First-principles data

Within MS-PBEl, IrCo2GeSi2 (space group Amm2) is found to have a computed VBM–CBM gap of 0.00 eV.

AsPSr3 (space group P2_1/c) was studied in HSE06 hybrid DFT, where its computed VBM–CBM gap equals 1.15 eV.

HgPb2Sr4 (space group R-3m) was studied in DFT-LDA, where its computed VBM–CBM gap equals 0.20 eV.

AgAu2Ga2 (space group P-3m1) was studied in r2SCAN meta-GGA, where its computed VBM–CBM gap equals 0.00 eV.